First-principles data

[r²SCAN] zinc mercury selenide ZnHgSe2 (space group P3m1, No. 156), lattice fixed to that of CdHgSe2: mean distance to the nearest neighbour = 2.616 Å, mean distance from the Zn site to its 4 nearest neighbours = 2.606 Å
[r²SCAN] intermetallic Ti5Nb2 (space group C2/c, No. 15), (001) slab, 5.4 Å thin film: mean distance to the nearest neighbour = 2.640 Å, shortest distance between two atoms = 2.598 Å